Simulation summary

We ran r2SCAN+D3(BJ) on CdSnO2 in Pmm2, #25 (at a pressure of 4 GPa) and found that its first-shell O bond distance (max.) is 2.253 Å and its volume strain εV is -6.630 %.